Computed values

Formula, Symmetry, System, Theory, Remark, Result
K2TlRuBr6, "P-1, #2", -, r²SCAN+rVV10, -, volume 32.3 Å³ per atom
BaPdZn11, "C2/m, #12", -, DFT (r2SCAN), -, reflectance (450 nm) 69 %; reflectance (550 nm) 71 %; reflectance (633 nm) 70 %; reflectance (650 nm) 70 %
ordered Hf0.5Zr0.5O2, "Pc, #7", "Y_Hf–Y_Hf, alloy with ordered site occupancy", PBE0, the host may rearrange around Y_Hf–Y_Hf(+2); the host may rearrange around Y_Hf(+1), binding energy (positive if they attract) (Y_Hf(+1) + Y_Hf(+1) → Y_Hf–Y_Hf(+2)) 0.24 eV
Sr2Rh3PtSb4, "P-4m2, #115", -, DFT (r2SCAN), -, plasma frequency 4.19 eV; rms Fermi velocity 5.37 ×10⁵ m/s; resistivity times mean free path 15.9 ×10⁻¹⁶ Ω m²; lowest plasma frequency 2.63 eV; highest plasma frequency 4.78 eV; resistivity times mean free path along best axis 11.9 ×10⁻¹⁶ Ω m²
La3Ag3In, P-1, "neutral B interstitial, 28-atom cell", DFT (r2SCAN), -, density of states within about 0.4 eV of the Fermi level 0.904 states/eV per atom
GaAl2Sb3, "Cc, #9", (101) surface, r²SCAN+rVV10, -, surface energy 0.74 J/m²
Sr2Au2In, C2/c, -, DFT (r2SCAN), -, bulk modulus 47 GPa
"InSb0.125As0.875/Ga0.3125Al0.6875Sb interface, strained to Ga0.3125Al0.6875Sb (110)", -, -, HSE06 with spin–orbit coupling, -, electron barrier from the first layer into the second 1.426 eV; hole barrier from the first layer into the second -0.179 eV; computed first layer's gap 0.118 eV; computed second layer's gap 1.365 eV
Rb2HfBr2F4, "I4/mmm, #139", -, r²SCAN+rVV10 shifted to the HSE06 gap, -, onset of direct absorption at 1 per μm 6.73 eV; computed onset above band gap 0.00 eV; onset of direct absorption at 10 per μm 6.75 eV; direct absorption at 589 nm 0.00 per μm; efficiency of an ideal solar cell 0.5 μm thick by direct absorption 0.0 %
LiPaBr4, "C2/m, #12", -, r²SCAN+rVV10, -, magnetisation 0.13 T
Rb6InP3S14, C2/c, In vacancy, r²SCAN+rVV10 with HSE06 band edges, -, zero phonon line (electron capture at charge 0) 1.66 eV; relaxation energy (electron capture at charge 0) 0.90 eV; mean phonon energy (electron capture at charge 0) 36 meV; lower bound on the Huang Rhys factor (electron capture at charge 0) 25.1; classical barrier to nonradiative capture (electron capture at charge 0) 0.16 eV; emission peak if radiative (electron capture at charge 0) 0.75 eV
LiLuW2O8, "P2/c, #13", "element: O, site: O2", BSE on r²SCAN, -, depth of the O K edge's first peak under the conduction band by the Bethe-Salpeter equation 2.4 eV; linear dichroism of the O K edge 3.20 Mb
YbAu2, "Fd-3m, #227", -, PET-OMat-S (machine-learned potential), without LO-TO splitting, top optical phonon 203 cm⁻¹
SnPb4S2Te3, "I4mm, #107", (001) plane strained biaxially by -1.6%, hybrid DFT (HSE06), -, "computed smallest direct gap 0.210 eV; energy relative to the unstrained cell 5.791 meV/atom; mean in-plane stress, positive in tension -2.131 GPa"
NiPtCu, "Imm2, #44", -, r²SCAN with spin–orbit coupling, -, "orbital moments (spins along c, Pt) 0.050 μB"
C5H11N13O7, "P-1, #2", -, r²SCAN+rVV10, -, "electrons per atom (filled shells, N 2p) 3.2; band centre from the valence band top (filled shells, N 2p) -6.15 eV"